Calculated properties

We ran r²SCAN on NaV5Se8 (Cm, no. 8) and found that its electric field gradient V_zz at Na is -0.28 ×10²¹ V/m², its EFG asymmetry parameter η at the Na site is 0.53, its modulus of the sodium nuclear quadrupole coupling e²Qq/h is 0.715 MHz and its Na NQR frequency ν_NQR (highest line) is 0.374 MHz.
When Ba5Bi3Cl (I4/mcm, no. 140) is calculated with r²SCAN+rVV10, the formation energy relative to the convex hull is 116 meV per atom, the E_coh per atom is 3.68 eV per atom, the mass per unit volume is 5.87 g/cm³ and the ΔE_f with SOC is -1.435 eV per atom.
When DyFe4Al8 (I4/mmm, no. 139) is calculated with r²SCAN, the mean atomic volume is 15 A^3/atom.
We ran r²SCAN on MnPt7 (I4/mmm, no. 139) and found that its mean atomic volume is 15 A^3/atom.
We ran r²SCAN+rVV10 on AgCo2InTe6 (R-3m, no. 166) and found that its mass per unit volume is 7.51 g/cm³, its ΔE vs. competing phases is 144 meV per atom, its E_coh per atom is 3.18 eV per atom and its N(E_F) is 0.38 per eV per atom.
We ran r²SCAN shifted to the HSE06 gap on TbGaTeO6 (P312) and found that its real part of the refractive index at 589 nm with the electric field perpendicular to c is 1.90 and its n (E ∥ c, λ = 589 nm) is 1.87.
We ran mBEEF on Ba2Mg4Te5S (C2) (remark: doubtful: it includes the strain energy of another functional's geometry) and found that its formation energy is -1.3 eV per atom.
When Y3RhIr2Zn2In (Amm2, no. 38) is calculated with r²SCAN, the zinc 3d occupation number per atom is 10, the band center ε_3d − E_F of occupied Zn states is -7.18 eV, the indium 5s occupation number per atom is 1.2, the band center ε_5s − E_F of occupied In states is -6.25 eV, the indium 5p occupation number per atom is 2.2 and the band center ε_5p − E_F of occupied In states is -3.14 eV.
We ran HSE06 on the Sc-Ca pair (Sc_Hf–Ca_Hf) in m-hafnium(IV) oxide (remark: the host may rearrange around Ca_Hf–Sc_Hf(0); shallow levels aren't counted) and found that its most positive stable charge state is 0 e.
When LiSe (Cmce, no. 64) is calculated with PBEsol (remark: doubtful: it relaxed to a cell whose proportions differ from the given one's by over 8%), the calculated E_gap is 0.8 eV.
When copper monoxide (P42/mmc, no. 131) (keeping the PdO lattice) is calculated with TASK, the D(E) averaged from about 0.2 eV below to about 0.2 eV above E_F is 0.591 states/eV per atom and the mean Fermi speed is 2.743 10⁵ m/s.
We ran r²SCAN on Y2IrPtSi4 (Amm2, no. 38) and found that its reflectance (λ = 450 nm) is 44 %, its reflectance (λ = 550 nm) is 50 %, its reflectance (λ = 633 nm) is 51 % and its reflectance (λ = 650 nm) is 52 %.